Calculated properties

Sc4TiO4 (#87)
functional: DFT-PBEsol
volume of the unit cell (Z = 2): 209.4 Å³

Mg3AsN (Imma)
functional: DFT-r2SCAN
volume of the unit cell (20 atoms): 297.8 Å³

Sr4SeS3 (#221)
functional: DFT-HSE06
volume of the unit cell: 227.3 Å³
number of formula units Z: 1
volume per atom: 28.41 Å³

Hf2TaMn3 (#164)
functional: DFT-PBEsol
volume of the unit cell (6 atoms): 87.96 Å³